Calculated properties

When PbGe4S2Te3 (Cm, monoclinic) is calculated with SevenNet-l3i5 (machine-learned potential), the unit-cell volume is 542.7 Å³ and the number of formula units Z is 2.
When Sn6Ge7C3 (Pm, monoclinic) is calculated with GGA-PBEsol, the unit-cell volume (16 atoms) is 381.9 Å³ and the volume per atom is 23.87 Å³.
We ran GGA-PBEsol on MnFeZn4 (P4/mmm, tetragonal) and found that its unit-cell volume (6 atoms) is 76.79 Å³.
We ran r²SCAN on Mo2CrB2 (P4/mbm, tetragonal) and found that its unit-cell volume is 105.6 Å³ and its number of formula units Z is 2.
We ran GGA-PBE on Ta3MoVC5 (R3m, rhombohedral) and found that its unit-cell volume (hexagonal axes) is 319.4 Å³, its number of atoms in the cell is 30 and its volume per atom is 10.65 Å³.
When TiC (Pm-3m) is calculated with r²SCAN, the unit-cell volume (2 atoms) is 19.88 Å³.
When Zr4IrGa (I422, tetragonal) is calculated with HSE12s, the unit-cell volume (12 atoms) is 239.7 Å³.
We ran r²SCAN on Bi4SeS3I4 (Pm, monoclinic) and found that its unit-cell volume is 400.7 Å³ and its number of atoms in the cell is 12.